Simulation summary

At the r2SCAN with HSE06 band edges level, Sr vacancy in Sr(OH)2 (space group Pnma) (remark: further charges may be stable) shows a 0–0 transition energy for electron capture starting from charge state -1 of 3.38 eV, a Franck-Condon shift dFC for capture of an electron by a center of charge -1 of 1.69 eV, an avg. phonon energy (e⁻ capture at q = -1) of 94 meV, a classical barrier for nonradiative electron capture in the -1 charge state of 0.42 eV, an emission maximum assuming radiative electron capture by a center of charge -1 of 1.69 eV and an emission bandwidth at 300 K for electron capture by a center of charge -1 of 0.96 eV. At the DFT-r2SCAN level, cubic Laves phase SrPt₂ shows a Sr phonon band center of 126 cm^-1 and a Pt phonon band center of 104 cm^-1.